Computed values

* orthorhombic V5In [#65]: r2SCAN density of states within about 0.2 eV of the Fermi level 0.749 states/eV per atom, Drude plasma energy (mean over directions) 3.160 eV, resistivity times mean free path, ρλ (mean over directions) 14.50 10⁻¹⁶ Ω m²